DFT-r2SCAN gives In5Sn2Bi (space group No. 55) a 5s orbital population per In atom (occupied states) of 1.4, an indium 5s band centre (filled states only, Fermi level at zero) of -4.62 eV, a 5p orbital population per In atom (occupied states) of 1.6, a 5s orbital population per Sn atom (occupied states) of 1.4, a tin 5s band centre (filled states only, Fermi level at zero) of -6.90 eV and a 5p orbital population per Sn atom (occupied states) of 2.5.